| formula | symmetry | theory | spontaneous magnetization [T] | spin polarization P at the Fermi energy [%] |
|---|---|---|---|---|
| tetragonal ordered Sc3In0.5Ga0.5 | P4/mmm | r2SCAN | 0.25 | 72 |